Computed values

| Compound | Symmetry | Method | Result |
|---|---|---|---|
| rock salt zinc telluride | Fm-3m | r2SCAN | unit-cell volume (Z = 4) 188.1 Å³; volume per atom 23.51 Å³ |
| CaTbScO4 | Pnma | r2SCAN | unit-cell volume (Z = 4) 357.6 Å³ |
| NaLaHf<sub>2</sub>O<sub>6</sub> | Imm2 | MACE-MPA-0 (machine-learned potential) | unit-cell volume 268.8 Å³; number of formula units Z 2 |
| SrCu<sub>2</sub>O<sub>3</sub> | Cmmm | MACE-MPA-0 (machine-learned potential) | unit-cell volume 163.8 Å³; number of atoms in the cell 12 |